Calculations on K3FeS3 in P2_1/c, No. 14 with r2SCAN+rVV10 yield a formation energy of -1.20 eV per atom.
With r2SCAN+rVV10, we obtain for YMgAlSe4 in Imma, No. 74 an elastic constant (C44) of 35.2 GPa, an elastic constant (C55) of 33.8 GPa and an elastic constant (C66) of 22.5 GPa.
Calculations on FrH2AsO4 in Fdd2 with r2SCAN meta-GGA yield a distance to the next valence band of 0.00 eV.
Calculations on wurtzite-stannite Cu2CdGeS4 in Pmn2_1, No. 31 with HSE06 hybrid DFT yield a lattice thermal conductivity in its best direction at 300 K by the Boltzmann equation in HSE06 of 5.07 W/(m K) and a rise in the lattice thermal conductivity in HSE06 at 300 K with one isotope of each element of 1.01 %.
With r2SCAN meta-GGA, we obtain for WFe3Si2 in P4/mmm, No. 123 a density of states within about 0.4 eV of the Fermi level of 0.487 states/eV per atom.
With r2SCAN meta-GGA, we obtain for ScNb3Mn8 in Cm, No. 8 a nearest neighbours (Mn–Mn) of 2.42 Å, a nearest neighbours (Nb–Mn) of 2.84 Å, a nearest neighbours (Nb–Nb) of 2.84 Å and a nearest neighbours (Sc–Mn) of 2.92 Å.
With G0W0@r2SCAN, we obtain for PtTe2 in P-3m1 a lifetime of electrons at 2 eV by G0W0 of 5.2 fs, an inelastic mean free path of electrons at 2 eV by G0W0 of 3.4 nm, an inelastic mean free path of electrons at 5 eV by G0W0 of 2.2 nm, a lifetime of holes at 2 eV by G0W0 of 10.7 fs and an inelastic mean free path of holes at 2 eV by G0W0 of 7.4 nm.
Calculations on Y3GaS6 in Cmc21 (at 600 K) with r2SCAN meta-GGA yield a frequency below which heat is carried (50%) of 46 cm-1 and a frequency below which heat is carried (90%) of 107 cm-1.
With r2SCAN+U shifted to the HSE06 gap, we obtain for CoTcO5 in C2/c, No. 15 a computed onset above band gap of 0.04 eV, an onset of direct absorption at 10 per μm of 3.01 eV, a direct absorption at 589 nm of 0.00 per μm and an efficiency of an ideal solar cell 0.5 μm thick by direct absorption of 9.8 %.
Calculations on the (10-10) surface plane of MgLaAu4Zn2 in R-3m, No. 166 (thickness t = 5.1 Å) with r2SCAN+SOC (remark: doubtful: it includes the strain energy of another functional's geometry) yield a surface energy of 0.94 J/m².
Calculations on Mn2CoAl in F-43m, No. 216 (+3% biaxial strain parallel to (110), zero out-of-plane strain) with rev-vdW-DF2 yield a computed band gap of 0.00 eV.
With MACE-MPA-0 (machine-learned potential), we obtain for ScCuO2 in P-42_1m, No. 113 a lowest optical phonon at the zone centre (negative if imaginary) of 51.69 cm⁻¹.
With DFT-LDA, we obtain for BeZn3Te4 in P-43m, No. 215 a formation energy of -0.38 eV per atom.
Calculations on the (101) surface of DyPd2Si2 in I4/mmm (ending in half a plane of Dy over Pd) with r2SCAN meta-GGA yield a tensile surface stress averaged over directions of 0.7 N/m.
With r2SCAN meta-GGA, we obtain for PrAsO4 in I4_1/a, No. 88 a lattice thermal conductivity along a at 300 K by the Boltzmann equation in r2SCAN of 9.10 W/(m K), a lattice thermal conductivity along b at 300 K by the Boltzmann equation in r2SCAN of 9.10 W/(m K), a lattice thermal conductivity along c at 300 K by the Boltzmann equation in r2SCAN of 6.63 W/(m K), a free path beyond which half of the heat is carried at 300 K by the Boltzmann equation in r2SCAN of 40.0 nm, a mean lattice thermal conductivity with one isotope of each element at 300 K by the Boltzmann equation in r2SCAN of 8.28 W/(m K) and a share of the heat-carrying phonons' scattering that is by four-phonon collisions at 300 K by the Boltzmann equation in r2SCAN of 3.0 %.
Calculations on NiPtCuZn in F-43m with r2SCAN meta-GGA yield an interband ε2 (3 eV) of 9.9 and an interband ε2 (5 eV) of 5.9.